glassy zirconium hafnium silicon lanthanum oxide (Hf/(Zr+Hf+Si+La) = 0.26, Si/(Zr+Hf+Si+La) = 0.19, La/(Zr+Hf+Si+La) = 0.13) | DFT (r2SCAN) (remark: a learned potential made the glass) | low-frequency dielectric constant 17.178
glassy boron aluminum oxide (B0.61Al0.39O1.5) | DFT (r2SCAN) (remark: a learned potential made the glass) | low-frequency dielectric constant 5.095
glassy zinc gallium zirconium aluminum oxide (Ga/(Zn+Ga+Zr+Al) = 0.23, Zr/(Zn+Ga+Zr+Al) = 0.16, Al/(Zn+Ga+Zr+Al) = 0.11) | DFT (r2SCAN) (remark: a learned potential made the glass) | low-frequency dielectric constant 14.020
amorphous Hf80Lu12Ti8 oxide | DFT (r2SCAN) (remark: a learned potential made the glass) | low-frequency dielectric constant 19.6
glassy SiMgON (28.5 at.% Si, 14.7 at.% Mg, 27.3 at.% O and 29.6 at.% N) | DFT (r2SCAN) (remark: a learned potential made the glass) | low-frequency dielectric constant 9.043
glassy Ge–Te–Se (15 at.% Ge, 50 at.% Te and 35 at.% Se) | r2SCAN+rVV10 (remark: a learned potential made the glass) | ε_s 16.9
glassy hafnium zirconium tantalum aluminum oxide (Zr/(Hf+Zr+Ta+Al) = 0.19, Ta/(Hf+Zr+Ta+Al) = 0.16, Al/(Hf+Zr+Ta+Al) = 0.09) | DFT (r2SCAN) (remark: a learned potential made the glass) | low-frequency dielectric constant 20.250
glassy AlBON (22.2 at.% Al, 20.5 at.% B, 43.5 at.% O and 13.7 at.% N) | DFT (r2SCAN) (remark: a learned potential made the glass) | low-frequency dielectric constant 6.78
amorphous Zr35Si33Ti32 oxide | DFT (r2SCAN) (remark: a learned potential made the glass) | low-frequency dielectric constant 14.334
glassy ZrAlON (25.8 at.% Zr, 13.9 at.% Al, 36.2 at.% O and 24.1 at.% N) | DFT (r2SCAN) (remark: a learned potential made the glass) | low-frequency dielectric constant 23.335
glassy SiCaON (36.4 at.% Si, 3.6 at.% Ca, 27 at.% O and 33 at.% N) | DFT (r2SCAN) (remark: a learned potential made the glass) | low-frequency dielectric constant 7.594